Simulation summary

| Compound | Space group | Functional | Result |
|---|---|---|---|
| tetragonal Hf9 In1 Sn2 | P4/mmm | r2SCAN | free-carrier plasma energy without interband screening 3.03 eV; minimum unscreened ħω_p over polarizations 2.65 eV; lowest plasmon frequency 16.85 eV; −ε′/ε″ (633 nm) 0.45; α_s (opaque sample) 39 %; light transmittance τ_v of a 10 nm layer 28 % |
| monoclinic C3 Lu2 Mo2 | C2/m | r2SCAN | free-carrier plasma energy without interband screening 2.80 eV; minimum unscreened ħω_p over polarizations 2.13 eV; lowest plasmon frequency 18.37 eV; α_s (opaque sample) 50 %; light transmittance τ_v of a 10 nm layer 29 %; width of the hyperbolic frequency range 0.00 eV |
| L10 NiCu | P4/mmm | r2SCAN | free-carrier plasma energy without interband screening 6.39 eV; minimum unscreened ħω_p over polarizations 6.13 eV; lowest plasmon frequency 4.84 eV; transparency window width above the plasmon energy 0.00 eV; −ε′/ε″ (633 nm) 0.41; α_s (opaque sample) 32 % |
| tetragonal La1 Pt2 Si3 | I4/mmm | r2SCAN | free-carrier plasma energy without interband screening 3.92 eV; minimum unscreened ħω_p over polarizations 2.86 eV; lowest plasmon frequency 16.31 eV; α_s (opaque sample) 50 %; light transmittance τ_v of a 10 nm layer 33 %; width of the hyperbolic frequency range 0.00 eV |
| orthorhombic Nb1 Pd1 Ru1 | Cmcm | r2SCAN | free-carrier plasma energy without interband screening 4.42 eV; minimum unscreened ħω_p over polarizations 2.64 eV; lowest plasmon frequency 11.02 eV; α_s (opaque sample) 39 %; light transmittance τ_v of a 10 nm layer 10 %; width of the hyperbolic frequency range 0.00 eV |
| Ti5Co | P63/mmc | r2SCAN | free-carrier plasma energy without interband screening 2.47 eV; minimum unscreened ħω_p over polarizations 2.29 eV; lowest plasmon frequency 10.87 eV; −ε′/ε″ (633 nm) 0.13; α_s (opaque sample) 38 %; light transmittance τ_v of a 10 nm layer 21 % |
| Ba3Pd4Bi4 | Pmmm | r2SCAN+rVV10 | free-carrier plasma energy without interband screening 3.26 eV; minimum unscreened ħω_p over polarizations 2.96 eV; lowest plasmon frequency 11.05 eV; α_s (opaque sample) 56 %; light transmittance τ_v of a 10 nm layer 39 %; width of the hyperbolic frequency range 0.00 eV |
| hexagonal Cu1 Ge2 Mg3 Sc3 | P-62m | r2SCAN | free-carrier plasma energy without interband screening 1.90 eV; minimum unscreened ħω_p over polarizations 1.40 eV; lowest plasmon frequency 14.55 eV; α_s (opaque sample) 45 %; light transmittance τ_v of a 10 nm layer 20 %; width of the hyperbolic frequency range 0.27 eV |
| monoclinic Ca3 Sc1 Te6 Y2 | C2/m | r2SCAN+rVV10 | free-carrier plasma energy without interband screening 3.61 eV; minimum unscreened ħω_p over polarizations 2.89 eV; lowest plasmon frequency 1.56 eV; transparency window width above the plasmon energy 0.00 eV; α_s (opaque sample) 65 %; light transmittance τ_v of a 10 nm layer 82 % |
| Sr2IrAl3 | P63/mmc | r2SCAN | free-carrier plasma energy without interband screening 3.18 eV; minimum unscreened ħω_p over polarizations 2.67 eV; lowest plasmon frequency 13.37 eV; α_s (opaque sample) 49 %; light transmittance τ_v of a 10 nm layer 24 %; width of the hyperbolic frequency range 0.00 eV |
| orthorhombic Ca1 Ga4 Ni1 | Cmcm | r2SCAN | free-carrier plasma energy without interband screening 5.52 eV; minimum unscreened ħω_p over polarizations 4.29 eV; lowest plasmon frequency 14.03 eV; −ε′/ε″ (633 nm) 0.49; α_s (opaque sample) 31 %; light transmittance τ_v of a 10 nm layer 19 % |
| B2 MgRh | - | r2SCAN | free-carrier plasma energy without interband screening 7.20 eV; lowest plasmon frequency 15.33 eV; −ε′/ε″ (633 nm) 0.49; α_s (opaque sample) 31 %; light transmittance τ_v of a 10 nm layer 38 %; average interband contribution to Im(ε) in the 800–2500 nm range 14 |
| Ca3Pt4Al7 | C2/m | r2SCAN | free-carrier plasma energy without interband screening 3.86 eV; minimum unscreened ħω_p over polarizations 2.68 eV; lowest plasmon frequency 15.05 eV; −ε′/ε″ (633 nm) 0.62; α_s (opaque sample) 33 %; light transmittance τ_v of a 10 nm layer 26 % |
| ScHf2 | C2/c | r2SCAN | free-carrier plasma energy without interband screening 3.03 eV; minimum unscreened ħω_p over polarizations 2.98 eV; lowest plasmon frequency 15.79 eV; α_s (opaque sample) 44 %; light transmittance τ_v of a 10 nm layer 20 %; width of the hyperbolic frequency range 0.00 eV |
| CaPd2Ga | R-3m | r2SCAN | free-carrier plasma energy without interband screening 6.81 eV; minimum unscreened ħω_p over polarizations 4.83 eV; lowest plasmon frequency 10.97 eV; −ε′/ε″ (633 nm) 0.61; α_s (opaque sample) 32 % |
| tetragonal Mg1 Pt5 Si1 | P4/mmm | r2SCAN | free-carrier plasma energy without interband screening 5.43 eV; lowest plasmon frequency 19.15 eV; −ε′/ε″ (633 nm) 0.03; α_s (opaque sample) 37 %; light transmittance τ_v of a 10 nm layer 17 %; width of the hyperbolic frequency range 0.00 eV |